{"formula": "monoclinic ordered YAgTe0.5Se1.5", "sg": "#8", "xc": "r2SCAN+rVV10", "Pugh's ratio B/G": 2.12, "speed of sound (longitudinal) [km s⁻¹]": 3.89, "shear sound velocity [km s⁻¹]": 2.09, "Debye velocity [km s⁻¹]": 2.33, "θ_Debye [K]": 236, "minimum lattice thermal conductivity κ_min [W/(m·K)]": 0.52}
{"formula": "tetragonal Ni2N", "sg": "#123", "xc": "r2SCAN meta-GGA", "remark": "metallic, and in good metals electrons carry most of the heat", "κ_e at 300 K (Wiedemann–Franz, PBEsol) [W/(m·K)]": 17, "Pugh's ratio B/G": 2.92, "speed of sound (longitudinal) [km s⁻¹]": 6.81, "shear sound velocity [km s⁻¹]": 3.30, "Debye velocity [km s⁻¹]": 3.71, "θ_Debye [K]": 525, "minimum lattice thermal conductivity κ_min [W/(m·K)]": 1.7}
{"formula": "monoclinic La2Mn2Si2N", "sg": "#12", "xc": "r2SCAN meta-GGA", "electronic density of states at the Fermi level N(E_F) [per eV per atom]": 0.28}
{"formula": "Y2CrVO8", "sg": "F222", "xc": "GW (G₀W₀@r2SCAN)", "CBM splitting between the two spin channels [eV]": 0.52, "QP weight at the VBM": 0.69, "quasiparticle weight at the conduction band minimum": 0.69}
{"formula": "monoclinic RbCrP2Se3S4", "sg": "#5", "xc": "r2SCAN+rVV10", "electron effective mass m_n* (density of states) [m₀]": 8.1, "N_c at 300 K [cm^-3]": 5.7e+20, "energy separation to the next conduction band of the same spin [eV]": 0.00, "hole mass [m₀]": 5.3, "hole density-of-states effective mass [m₀]": 5.9, "valence-band effective DOS at 300 K [cm^-3]": 3.6e+20}
{"formula": "pabstite (BaSnSi3O9)", "case": "Si_{Sn} defect", "xc": "r2SCAN with HSE06 band edges", "(+/0) CTL above the VBM [eV]": 1.11, "(+/0) CTL below the CBM [eV]": 4.69}
{"formula": "C-type CrP3O9", "xc": "r2SCAN+U shifted to the HSE06 gap", "E_onset (direct absorption, α = 1/μm) [eV]": 5.34, "computed excess of the optical onset over the energy gap [eV]": 0.13, "E_onset (direct absorption, α = 10/μm) [eV]": 6.57, "direct optical absorption coefficient α at λ = 589 nm [per μm]": 0.00, "ideal solar conversion efficiency of a 0.5 micron thick PV cell without phonon-assisted absorption [%]": 0.0}
{"formula": "ZrNi5", "sg": "C2/m", "xc": "GAM", "computed electronic band gap [eV]": 0.00, "experiment": "ZrNi5 (AuBe5 type, F-43m): band gap = 0 eV (a metal, no gap)"}
{"formula": "triclinic NaAgI6", "sg": "#2", "xc": "r2SCAN+SOC", "heat of formation [eV atom⁻¹]": -0.57}
{"formula": "tetragonal Ba2Fe2OSe2F2", "sg": "#139", "case": "at T = 300 K", "xc": "r2SCAN meta-GGA", "κ_L,a [W/(m·K)]": 3.8, "κ_lat (b axis) [W/(m·K)]": 3.8, "lattice thermal conductivity along the c axis [W/(m·K)]": 2.0}
{"formula": "Fe2Pt", "sg": "Pnma", "xc": "r2SCAN meta-GGA", "saturation magnetic polarisation J_s [T]": 1.84, "spin polarization ratio at the Fermi level [%]": -50}
{"formula": "Ta2VCo2Ni", "sg": "C2/m", "xc": "GGA-PBEsol", "volume [Å³ per atom]": 12.8}
{"formula": "monoclinic Nb2O5", "sg": "#11", "case": "at T = 300 K", "xc": "r2SCAN+rVV10", "κ_L,a [W/(m·K)]": 5.6, "κ_lat (b axis) [W/(m·K)]": 11, "lattice thermal conductivity along the c axis [W/(m·K)]": 2.0, "experiment": "Nb2O5 (amorphous): thermal conductivity = 1.1 W/(m K) (film, 298 K, after heating to 500 C, picosecond thermoreflectance)"}
{"formula": "RaMnS2", "sg": "Cmcm", "xc": "r2SCAN+rVV10", "volume [Å³ per atom]": 26.2}
{"formula": "monoclinic SrMg3Ga", "sg": "#11", "xc": "r2SCAN meta-GGA", "heat of formation [eV atom⁻¹]": -0.21}
{"formula": "tetragonal ErBi2O4Br", "sg": "#123", "case": "at T = 600 K", "xc": "r2SCAN meta-GGA", "median velocity of phonons carrying heat along the worst-conducting direction [km s⁻¹]": 1.4, "median lifetime of heat-carrying phonons along the direction of lowest thermal conductivity [ps]": 18}
{"formula": "tetragonal Ag2Au5Zn", "sg": "#139", "xc": "r2SCAN meta-GGA", "incompressibility [GPa]": 136}
{"formula": "rhombohedral Li2MoBr6", "sg": "#148", "xc": "r2SCAN+U+rVV10", "modulus of the molybdenum nuclear quadrupole coupling e²Qq/h [MHz]": 7.67, "Mo NQR frequency ν_NQR (highest line) [MHz]": 2.30, "electric field gradient V_zz at Br [×10²¹ V/m²]": 23.9, "Br quadrupolar asymmetry parameter η_Q": 0.33, "modulus of the bromine nuclear quadrupole coupling e²Qq/h [MHz]": 179, "Br NQR frequency ν_NQR (highest line) [MHz]": 91.0}
{"formula": "Mn(BH4)2", "sg": "P-4n2", "xc": "HSE06 hybrid DFT", "computed min. direct gap [eV]": 5.50}
{"formula": "LaMg2Rh2", "sg": "I4/mmm", "xc": "r2SCAN meta-GGA", "nearest-neighbour spacing d(Rh–Rh) [Å]": 2.54, "nearest-neighbour Mg–Rh distance [Å]": 2.68, "nearest-neighbour La–Rh distance [Å]": 3.20}
{"formula": "half-Heusler HoNiSb", "case": "holes in the valence band", "xc": "r2SCAN + spin-orbit coupling", "remark": "The undoped crystal's own electrons and holes change the coefficient by 10 μV/K or more up to 10¹⁹ per cm³ at 600 K and up to 10²⁰ at 900 K, and the second set's often at heavier doping and lower temperature too. Those values hang on the gap, and on giving electrons and holes the same relaxation time. In the DFT code and without spin-orbit coupling, HSE06 gives these bands a gap of 0.44 eV", "(S²σ/τ)_max at T = 300 K [×10¹⁰ W/(m K² s)]": 9.9, "(S²σ/τ)_max at T = 600 K [×10¹⁰ W/(m K² s)]": 28, "(S²σ/τ)_max at T = 900 K [×10¹⁰ W/(m K² s)]": 49}
{"formula": "orthorhombic TaRh2", "sg": "#62", "case": "(001) face, Rh-terminated, with Ta beneath", "xc": "r2SCAN meta-GGA", "γ_surf [J/m²]": 2.41}
{"formula": "orthorhombic V2Ru", "sg": "#63", "xc": "r2SCAN meta-GGA", "Im ε_inter at ħω = 3 eV": 33, "Im ε_inter at ħω = 5 eV": 12}
{"formula": "monoclinic Mg6SeS5", "sg": "#12", "case": "electrons as charge carriers", "xc": "r2SCAN + spin-orbit coupling", "(S²σ/τ)_max at T = 300 K [×10¹⁰ W/(m K² s)]": 7.6, "(S²σ/τ)_max at T = 600 K [×10¹⁰ W/(m K² s)]": 21, "(S²σ/τ)_max at T = 900 K [×10¹⁰ W/(m K² s)]": 39}